Formula, Space group, Theory, Remark, Result
B2 ruthenium aluminide, Pm-3m, PBE, -, conventional cell volume (2 atoms) 27.25 Å³; volume per atom 13.62 Å³
LaSc6GaN8, C2/m, PBEsol, -, conventional cell volume 382.2 Å³; number of atoms in the cell 32; volume per atom 11.94 Å³
BiCmCl6, P-3, r2SCAN+D4, -, conventional cell volume (16 atoms) 398.6 Å³
ZrIr2Fe, P4/mmm, PBEsol, -, conventional cell volume (4 atoms) 58.54 Å³
Hf2CrIr, P4/mmm, OFR2, -, conventional cell volume 66.18 Å³; number of atoms in the cell 4
TaNb2Si3Ge3, C2, SevenNet-l3i5 (machine-learned potential), -, conventional cell volume (18 atoms) 281.3 Å³
Cu2ZnSiSe2Te2, C2, r2SCAN+rVV10, -, conventional cell volume (16 atoms) 374.6 Å³
Ta3Ru4Zn, R-3m, PBEsol, -, "conventional cell volume (hexagonal axes, 24 atoms) 356.9 Å³"
Ta2W3, P4/mmm, PBEsol, -, conventional cell volume 163.4 Å³; number of formula units Z 2; volume per atom 16.34 Å³
akimotoite (MgSiO3), R-3, r²SCAN, -, "conventional cell volume (hexagonal axes, Z = 6) 262.3 Å³; volume per atom 8.743 Å³"
Ti3Pt, Pm-3n, HISS, -, conventional cell volume (8 atoms) 125.1 Å³; volume per atom 15.64 Å³
hexagonal diamond Si, P63/mmc, r²SCAN, -, conventional cell volume (4 atoms) 80.46 Å³
HfAgCuAl, F-43m, PET-OMat-S (machine-learned potential), -, conventional cell volume 264.2 Å³; number of formula units Z 4
Zr10N11, P-3m1, r²SCAN, -, conventional cell volume 256.8 Å³; number of formula units Z 1
Li3YAs2, P-3m1, HSE06, -, conventional cell volume (6 atoms) 104.0 Å³
Cu3AuInSb, R3m, r²SCAN, -, "conventional cell volume (hexagonal axes, 18 atoms) 301.7 Å³"
CdPbTe2, P3m1, PBEsol, -, conventional cell volume (Z = 1) 158.1 Å³
cubic sodium molybdate, -, LAK, -, conventional cell volume (56 atoms) 736.3 Å³; volume per atom 13.15 Å³
PdNi2Al, P4/mmm, r²SCAN, -, conventional cell volume 48.87 Å³; number of formula units Z 1
SbTe2, Cmce, r2SCAN+rVV10, -, conventional cell volume (12 atoms) 377.5 Å³
Nb6IrSi, Pmna, r²SCAN, -, conventional cell volume 268.5 Å³; number of formula units Z 2; volume per atom 16.78 Å³
HfTiV2O8, Cmm2, r²SCAN, -, conventional cell volume 254.3 Å³; number of formula units Z 2
MnFe, P4/mmm, PBEsol, doubtful, conventional cell volume (2 atoms) 20.16 Å³
BaMgI4, I41/a, r2SCAN+rVV10, -, conventional cell volume 1005 Å³; number of atoms in the cell 24